r²SCAN run on PdNi3GeSi in Pmma finished: unit cell volume (12 atoms) = 146.8 Å³
GGA-PBEsol run on Co₄GaGe₃ in No. 146 finished: cell volume V (hexagonal axes) = 285.3 Å³, number of atoms in the cell = 24
r²SCAN run on LiTlSrF6 in P312 finished: unit cell volume = 135.8 Å³, number of atoms in the cell = 9
r²SCAN run on LaYMo₂N₆ in No. 60 finished: unit cell volume = 619.2 Å³, number of atoms in the cell = 40
r²SCAN run on Sc4GaN5 in I4/m finished: unit cell volume = 220.8 Å³, number of formula units Z = 2
SevenNet-l3i5 (machine-learned potential) run on Cu2NiSn in Fm-3m finished: unit cell volume = 222.5 Å³, number of atoms in the cell = 16
CHGNet 0.3.0 (machine-learned potential) run on indium antimonate (InSbO₄) in No. 65 finished: unit cell volume = 154.1 Å³, number of atoms in the cell = 12
HSE run on K₂Mg₃SnP₄ in No. 21 finished: cell volume V = 521.0 Å³, number of atoms in the cell = 20
vdW-DF-cx run on Y2TeH4 in R-3m finished: cell volume V (hexagonal axes) = 281.9 Å³, number of formula units Z = 3
SOGGA run on Ga2AsBi in I-42d finished: volume of the conventional unit cell (Z = 4) = 423.0 Å³
PET-OMat-S (machine-learned potential) run on VGe in No. 198 finished: unit cell volume = 116.5 Å³, number of atoms in the cell = 8
r²SCAN run on Sr5Bi2O2 in Ima2 finished: unit cell volume = 1094 Å³, number of atoms in the cell = 36
PET-OMAD-S (machine-learned potential) run on Lu₂SiSe in No. 166 finished: unit-cell volume (hexagonal axes) = 267.0 Å³, number of formula units Z = 3
r²SCAN run on lanthanum platinum bismuthide (LaPtBi) in No. 186 finished: unit cell volume = 159.6 Å³, number of atoms in the cell = 6, volume per atom = 26.59 Å³
PET-OMat-S (machine-learned potential) run on VRuCuAu in No. 47 finished: cell volume = 56.42 Å³, number of formula units Z = 1, volume per atom = 14.11 Å³
PET-MAD-S 1.6 (machine-learned potential) run on ZrTaNb₂N₄ in No. 156 finished: conventional cell volume (8 atoms) = 87.74 Å³
r²SCAN run on LaPdCuAl5 in Imm2 finished: volume of the unit cell (16 atoms) = 289.0 Å³, volume per atom = 18.06 Å³
GGA-PBEsol run on VTa₂NbC₄ in No. 25 finished: volume of the conventional unit cell (8 atoms) = 84.08 Å³, volume per atom = 10.51 Å³
r2SCAN0 run on Sr₂LaAlO₅ in No. 5 finished: unit-cell volume = 504.0 Å³, number of formula units Z = 4, volume per atom = 14.00 Å³
r²SCAN run on ordered ThSn₀.₅Ge₀.₅Te in No. 129 finished: unit cell volume (12 atoms) = 345.4 Å³
PBE+D3(BJ) run on PtTe in R-3m finished: conventional cell volume (hexagonal axes) = 267.8 Å³, number of formula units Z = 6
r2SCAN+rVV10 run on KAmSe4 in P4/nbm finished: unit cell volume (12 atoms) = 325.6 Å³, volume per atom = 27.13 Å³
r²SCAN run on KLuHgTe₃ in No. 160 finished: cell volume (hexagonal axes, Z = 3) = 631.3 Å³
LDA run on In2AsSb in I-42d finished: unit cell volume = 488.8 Å³, number of formula units Z = 4, volume per atom = 30.55 Å³
GGA-PBE run on ZrP in Fm-3m finished: unit cell volume = 147.9 Å³, number of atoms in the cell = 8
HSE run on MgCdHgTe3 in Cm finished: volume of the conventional unit cell (12 atoms) = 417.6 Å³, volume per atom = 34.80 Å³
GGA-PBEsol run on Ta₃Nb₃Mo₂WMn₃ in No. 44 finished: unit cell volume = 364.7 Å³, number of atoms in the cell = 24, volume per atom = 15.20 Å³
LDA run on tetragonal moly disilicide finished: unit cell volume = 78.52 Å³, number of formula units Z = 2
r²SCAN run on Mg₂Cu₃Si in No. 166 finished: unit-cell volume (hexagonal axes) = 251.3 Å³, number of atoms in the cell = 18
PET-MAD-S 1.6 (machine-learned potential) run on InGa₂As₂Sb in No. 44 finished: conventional cell volume (Z = 2) = 317.8 Å³
AM05 run on Fe4Co3Pt in P4/mmm finished: unit cell volume (Z = 1) = 92.51 Å³
PET-MAD-S 1.6+D3(BJ) (machine-learned potential) run on Ba₂SrTe₃ in No. 164 finished: cell volume V = 244.4 Å³, number of atoms in the cell = 6